Computed values

crystal, symmetry, functional, assured hole density-of-states effective mass (HSE06) [m_0]
BePo, F4̄3m, hybrid DFT (HSE06), 0.44